1. monoclinic RbLiSO4 (space group P21/c): r2SCAN electronic part of the relative permittivity (ε_el) 2.22, vibrational part of the static dielectric constant 3.61, real part of the refractive index 1.49, birefringence magnitude 0.004, normal-incidence reflectivity from ε_∞ 0.039, electronic polarizability 7.23 Å³ per formula unit
2. Li2(BF4)F (space group I41/amd): r2SCAN+SOC SOC-induced valence-band spin splitting 0.00 meV, linear spin-splitting coefficient for holes 0.00 eV Å, spin-orbit-induced spin splitting in the conduction band 0.00 meV, linear spin-splitting coefficient of the conduction band 0.00 eV Å
3. orthorhombic CsCd2F5·2H2O (space group Immm): r2SCAN+rVV10 density ρ 4.79 g/cm³, cohesive energy 3.61 eV atom⁻¹
4. CaGeN2 (110) [I-42d]/CaZnF4 (001) [I41/a] interface: r2SCAN+rVV10 work of separation per unit area 1.68 J m-2, minimum atom–atom distance between film and substrate 1.92 Å, interfacial dipole shift -1.19 eV
5. CsN3 (112) [I4/mcm]/Li3TaO4 (001) [C2/c] interface: r2SCAN+rVV10 work of separation per unit area 0.67 J m-2, minimum atom–atom distance between film and substrate 2.18 Å, interfacial dipole shift -1.62 eV
6. rhombohedral K2NaGa3F12 (space group R-3m): r2SCAN shifted to the HSE06 gap long-wavelength refractive index 1.39, electronic part of the relative permittivity (ε_el) 1.92, refractive index n (λ = 589 nm) 1.39, static electronic birefringence 0.007, birefringence (λ = 589 nm) 0.008, constringence 100
7. rhombohedral ordered In0.5Ga0.5As0.5P0.5 (space group R3m), at 600 K: r2SCAN+rVV10 cubic anharmonic force as a percentage of the harmonic force at classical thermal displacements 23, four-phonon scattering as a percentage of all scattering of heat-carrying phonons 24, coherence contribution to lattice thermal conductivity in percent 1
8. monoclinic ordered MoSe0.5Te1.5 (space group Cm), free-standing 2D crystal, 2 layers: HISS computed energy band gap 1.29 eV